compound; space group; case; functional; remark; solution energy at the solubility limit [eV]; ΔV [Å³ per solute atom]
β-Mn3Al9Si; -; Ga in dilute solid solution; r2SCAN meta-GGA; it replaces Al; 0.05; -0.2
Sr2CuMnO3S; P4/nmm; dilute F at the O position; r2SCAN meta-GGA; -; 0.05; 4.3
IrPdB; Fdd2; Zn in dilute solid solution; r2SCAN meta-GGA; it replaces Pd; -0.07; -0.4
MnP-type PdGe; Pnma; dilute Ga solute; r2SCAN meta-GGA; it replaces Ge; -0.07; -1.4